Calculated properties

| Formula | Space group | Case | Theory | Result |
|---|---|---|---|---|
| orthorhombic thallium tetrathiophosphate | #62 | absolute temperature 300 K | r2SCAN+rVV10 | lattice heat conductivity 0.30 W/(m K); isotopically pure lattice thermal conductivity 0.30 W/(m K); lattice thermal conductivity at a crystallite size of 100 nm 0.27 W/(m K); lattice contribution to the thermal diffusivity 0.21 mm²/s; CV 1.43 MJ/(m³ K); heat-capacity-weighted relative anharmonic linewidth (% of phonon frequency) 6.3 |
| La2Co2Sn2C | C2/m | - | r²SCAN | La 5d partial density of states at the Fermi level per eV per La atom 0.53; La 4f partial density of states at the Fermi level per eV per La atom 0.074; Co 3d partial density of states at the Fermi level per eV per Co atom 0.82; Sn 5s partial density of states at the Fermi level per eV per Sn atom 0.019; Sn 5p partial density of states at the Fermi level per eV per Sn atom 0.34; C 2p partial density of states at the Fermi level per eV per C atom 0.21 |